Simulation summary

r2SCAN predicts that NpFe2Ge2 in C2/m has a formation enthalpy of -0.3 eV atom⁻¹.

PBEsol predicts that ZrMoN2 in P-6m2, no. 187 has a formation enthalpy of -1.0 eV atom⁻¹.